DFT results

r2SCAN+U run on monoclinic Sr3Mn2PuO9 (space group #12) finished: sizes of spin moments (with spin-orbit coupling, Mn) = 2.96 μB, sizes of spin moments (with spin-orbit coupling, Pu) = 2.58 μB
r2SCAN+rVV10 with HSE06 band edges run on P-4m2 AlInAs2(112) [zincblende (110)] on Pmc21 AlInN2(100) [wurtzite (11-20)] finished: valence offset (film less substrate) = 1.09 eV, conduction offset (film less substrate) = -0.02 eV